Calculated properties

Formula & Space group & Theory & Isochoric heat capacity (50 K) [J/(mol K)] & Isochoric heat capacity (100 K) [J/(mol K)] & Isochoric heat capacity (200 K) [J/(mol K)] & Isochoric heat capacity (298 K) [J/(mol K)] & Isochoric heat capacity (600 K) [J/(mol K)] & Isochoric heat capacity (1000 K) [J/(mol K)] & observed \\
\hline
MnVF4 & Cmmm & r2SCAN+U & 22.8 & 61.8 & 109.8 & 128.4 & 144.0 & 147.6 & - \\
Heusler MnRu2Si & - & r²SCAN & 12.0 & 45.2 & 78.8 & 89.2 & 97.2 & 98.8 & - \\
YSiF7 & P2_1, No. 4 & r²SCAN & 26.1 & 71.1 & 136.8 & 171.0 & 207.9 & 217.8 & - \\
PdLa3O6 & R-3, No. 148 & r²SCAN & 39 & 102 & 180 & 212 & 239 & 245 & - \\
Nb2TiBa3O9 & P-3m1, No. 164 & r2SCAN+U & 50 & 134 & 253 & 308 & 356 & 368 & - \\
ThCr2Si2-type Co2LaP2 & I4/mmm, No. 139 & r²SCAN & 25.0 & 60.0 & 97.5 & 110.5 & 121.0 & 123.5 & - \\
TiCoCa2O6 & P2_1/c, No. 14 & r2SCAN+U & 17 & 69 & 152 & 193 & 233 & 243 & - \\
MgGeTeO6 & P-31c, No. 163 & r²SCAN & 13.5 & 48.6 & 115.2 & 156.6 & 202.5 & 216.0 & - \\
HgCu2SiSe3S & Cm, No. 8 & r²SCAN & 72.0 & 127.2 & 170.4 & 184.8 & 195.2 & 198.4 & - \\
TiFeTe & F-43m, No. 216 & r²SCAN & 11.4 & 36.3 & 60.6 & 67.8 & 72.9 & 74.1 & - \\
NbLa6O12 & R-3, No. 148 & r²SCAN & 87 & 207 & 350 & 407 & 456 & 467 & - \\
PtP2S6 & C2, No. 5 & r2SCAN+rVV10 & 38.7 & 94.5 & 158.4 & 187.2 & 213.3 & 220.5 & - \\
CaGeSeO6 & P312 & r²SCAN & 15.3 & 51.3 & 115.2 & 156.6 & 202.5 & 216.0 & - \\
VY3O6 & R-3, No. 148 & r2SCAN+U & 22 & 76 & 159 & 199 & 235 & 244 & - \\
Ga2Sr3As4 & C2/c, No. 15 & r2SCAN+rVV10 & 85.5 & 161.1 & 204.3 & 215.1 & 222.3 & 223.2 & - \\
GaIn2F5 & C2/c, No. 15 & r2SCAN+rVV10 & 61.6 & 108.8 & 156.8 & 176.0 & 192.8 & 196.8 & - \\
CsCdAuS2 & Cmme & r2SCAN+rVV10 & 62.5 & 88.5 & 111.0 & 118.0 & 123.0 & 124.0 & - \\
Hf2CP & P6_3/mmc, No. 194 & r²SCAN & 17.6 & 42.8 & 71.2 & 83.6 & 95.2 & 98.0 & - \\
AlNa3K6Sb4 & P6_3/mmc, No. 194 & r2SCAN+rVV10 & 174 & 277 & 326 & 339 & 346 & 349 & - \\
δ-GaSe & P6_3mc, No. 186 & r2SCAN+rVV10 & 16.2 & 31.8 & 43.6 & 46.8 & 49.2 & 49.6 & GaSe (phase not stated): heat capacity 11.594 cal/(mol K) (298 K) \\
Sr4PdO6 & R-3c & r²SCAN & 43 & 111 & 195 & 231 & 262 & 270 & - \\
IrNi2MgO6 & R3, No. 146 & r2SCAN+U & 17 & 63 & 144 & 188 & 231 & 242 & - \\
NbBa3As3O & Pnma, No. 62 & r2SCAN+rVV10 & 84.0 & 137.6 & 173.6 & 185.6 & 195.2 & 198.4 & - \\
RuSmAsO & P4/nmm, No. 129 & r²SCAN & 22.0 & 49.6 & 78.0 & 88.4 & 96.4 & 98.4 & - \\